DFT results

According to PBEsol, lanthanum lutetium oxide (11-20) [P3m1, #156] (slab thickness = 5.6 Å) has a CBM depth below vacuum of 1.44 eV.

According to HSE06, strontium zinc oxide (001) [Pnma, #62] (terminated by O over SrZn, from the bulk band edges) has a CBM depth below vacuum of 2.52 eV.

At the HSE06 level, a neutral vacant chlorine site (Va_Cl) in a sheet of AsSeCl (supercell size: 36 atoms) (remark: doubtful) shows a CBM depth below vacuum of 4.89 eV.

According to r²SCAN+rVV10, the (110) surface of BaGaAlSe4 [P4/nbm] (ending in half a plane of Ba over Se, from the bulk band edges) has a CBM depth below vacuum of 1.89 eV.